First-principles data

MACE-MPA-0 (machine-learned potential) gives MgCo4O5 (I-4, #82) a unit-cell volume of 244.4 Å³ and a number of formula units Z of 2.
r2SCAN+D3(BJ) predicts that CdSnO2 (P4/nmm, #129) has a unit cell volume of 127.2 Å³ and a number of formula units Z of 2.
DFT-r2SCAN predicts that Co3Ni3Pt8 (C2/m, #12) has a unit cell volume (Z = 4) of 765.0 Å³.
MS2 predicts that MgZnSe2 (P4/mmm, #123) has a conventional cell volume of 77.58 Å³ and a number of atoms in the cell of 4.
DFT-r2SCAN gives Y2CdGe2 (P4/mbm) a volume of the conventional unit cell (Z = 2) of 223.5 Å³.
SevenNet-l3i5+D3(BJ) (machine-learned potential) predicts that SnGeBi4Te8 (Cm) has a unit cell volume of 905.2 Å³ and a number of atoms in the cell of 28.
rVV10 gives CoAg7 (Fm-3m) (remark: not the ground state) a unit cell volume of 559.5 Å³, a number of formula units Z of 4 and a volume per atom of 17.49 Å³.
DFT-PBEsol gives ScTa2Ga4 (I4/mmm, #139) a volume of the conventional unit cell of 235.8 Å³ and a number of formula units Z of 2.
r2SCAN+rVV10 gives Ca3Ag4Bi4 (Immm, #71) a unit cell volume (22 atoms) of 574.4 Å³.
DFT-PBEsol predicts that InAlO3 (R32) has a volume of the unit cell (hexagonal axes, 30 atoms) of 317.2 Å³ and a volume per atom of 10.57 Å³.
DFT-PBEsol gives HfZrAsP (P-6m2) a unit cell volume of 148.5 Å³ and a number of formula units Z of 2.
r2SCAN+rVV10 gives phenakite-type BeP2N4 a cell volume (hexagonal axes, 126 atoms) of 1162 Å³ and a volume per atom of 9.220 Å³.